Cd7Se6Te in R3m was studied in HSE06, where its formation energy equals -0.7 eV per atom.